Computed values

Mo4BCP2 (P-3m1) / SevenNet-0 (machine-learned potential) / cell volume V 102.9 Å³ / number of atoms in the cell 8 / volume per atom 12.86 Å³
rhombohedral Ba₃Mg₂CdB₃O₉F₃ (R3) / PBE+D3 / conventional cell volume (hexagonal axes) 913.8 Å³ / number of atoms in the cell 63 / volume per atom 14.50 Å³
rhombohedral Na₂LiAg₃C₆ (R32) / DFT (r2SCAN) / unit cell volume (hexagonal axes) 710.1 Å³ / number of atoms in the cell 36
cubic La₃Th (Pm3̄n) / r2SCAN+rVV10 / unit-cell volume (8 atoms) 273.2 Å³